DFT results

* magnesium tin nitride (MgSnN2) [Pna2_1, no. 33]: DFT-r2SCAN electron-phonon contribution to the band gap temperature coefficient at 300 K (fixed lattice) -0.33 meV/K, explicit (electron-phonon) part of the zero-point shift of Eg -173 meV, electron-phonon renormalization of the band gap at 300 K (fixed lattice) -229 meV